| formula | symmetry | theory | result |
|---|---|---|---|
| ScPO3 | R3m | r2SCAN | unit cell volume (hexagonal axes) 212.9 Å³; number of atoms in the cell 15 |
| Ti2NP | R3m | PBEsol | volume of the unit cell (hexagonal axes, Z = 3) 141.9 Å³ |
| AgSn | Cmcm | MS-PBEl | volume of the conventional unit cell 174.1 Å³; number of formula units Z 4 |
| CuAgP2Se2 | Pmc2_1 | PET-OMat-S (machine-learned potential) | conventional cell volume 259.0 Å³; number of formula units Z 2 |
| lithium metaarsenite | P4/nmm | LDA | cell volume 85.48 Å³; number of atoms in the cell 8; volume per atom 10.68 Å³ |
| Ba2SnGeO6 | P2_1 | PBEsol | cell volume (20 atoms) 348.6 Å³ |
| AgCu4S4 | P-3m1 | r2SCAN | unit cell volume (9 atoms) 151.4 Å³ |
| NaCrMo3N5 | R3m | r2SCAN | unit-cell volume (hexagonal axes, 30 atoms) 303.6 Å³ |
| Sc4IrGa3 | Pmm2 | r2SCAN | cell volume 152.4 Å³; number of atoms in the cell 8 |
| Sr4SBr6 | P4_2/nmc | r2SCAN+rVV10 | volume of the conventional unit cell 741.0 Å³; number of atoms in the cell 22 |
| Ag4In | R-3m | LDA | unit cell volume (hexagonal axes) 259.8 Å³; number of formula units Z 3 |
| HfLi2Au2Hg | Cm | r2SCAN | cell volume 214.9 Å³; number of atoms in the cell 12; volume per atom 17.91 Å³ |
| SnGeO3 | P-31m | rev-vdW-DF2 | cell volume 135.2 Å³; number of atoms in the cell 10 |
| AgAl7 | Pmmm | HSE06 | unit cell volume 132.2 Å³; number of formula units Z 1; volume per atom 16.53 Å³ |
| RbNaZnF6 | P312 | WC | conventional cell volume 160.5 Å³; number of atoms in the cell 9 |
| SrCo2As2 | I4/mmm | PBE | cell volume 183.9 Å³; number of formula units Z 2 |
| HgPbTeSe | Pmm2 | r2SCAN | volume of the conventional unit cell (Z = 1) 151.0 Å³ |
| MoSi2 | P6222 | r2SCAN | volume of the conventional unit cell 239.9 Å³; number of atoms in the cell 18; volume per atom 13.33 Å³ |
| NbCu2Al | P6_3/mmc | SevenNet-0 (machine-learned potential) | volume of the conventional unit cell (8 atoms) 116.6 Å³; volume per atom 14.57 Å³ |
| ScAlSiO5 | P-1 | r2SCAN | unit-cell volume 333.4 Å³; number of atoms in the cell 32; volume per atom 10.42 Å³ |
| chalcopyrite cadmium silicon arsenide | - | r2SCAN | volume of the unit cell 382.6 Å³; number of atoms in the cell 16; volume per atom 23.91 Å³ |
| K3Cu3SeS2 | Cmcm | r2SCAN+rVV10 | conventional cell volume (Z = 4) 788.8 Å³ |
| TaNb4N5 | C2/m | optB88-vdW | unit cell volume 219.6 Å³; number of atoms in the cell 20 |
| Ag5CuV2O8 | P1 | r2SCAN | unit cell volume 443.8 Å³; number of atoms in the cell 32; volume per atom 13.87 Å³ |